First-principles data

## BaCu₄O₄ (P4/nbm, no. 125)
DFT (r2SCAN) results
Js: 0.18 T
spin polarization ratio at the Fermi level: -95 %

## ZnV₃O₈ (P1, no. 1)
DFT (r2SCAN) results
Js: 0.085 T

## NaPuAsO (P4/nmm)
DFT (r2SCAN) results
Js: 0.62 T
spin polarization ratio at the Fermi level: 74 %

## KNpTiO₅ (C2/c, no. 15)
DFT (r2SCAN) results
Js: 0.18 T

## MnNi₄Pt (F4̄3m, no. 216)
DFT (r2SCAN) results
Js: 1.09 T
spin polarization ratio at the Fermi level: -71 %

## Zr5MnRu4 (P4/mmm)
DFT (r2SCAN) results
Js: 0.15 T
spin polarization ratio at the Fermi level: 3 %

## VNi₂Zn (Fm3̄m, no. 225)
DFT (r2SCAN) results
Js: 0.30 T
spin polarization ratio at the Fermi level: -32 %

## NiC2N4H2 (Pnnm)
DFT (r2SCAN) results
Js: 0.26 T

## KLiNpF₆ (P3̄1c, no. 163)
DFT (r2SCAN) results
Js: 0.23 T

## CuTiVS4 (Pmma)
DFT (r2SCAN) results
Js: 0.19 T
spin polarization ratio at the Fermi level: 90 %

## Co₁₄IrPt (P4/mmm, no. 123)
DFT (r2SCAN) results
Js: 1.77 T
spin polarization ratio at the Fermi level: -61 %

## GdSc₃(BO₃)₄ (P1̄, no. 2)
DFT (r2SCAN) results
Js: 0.38 T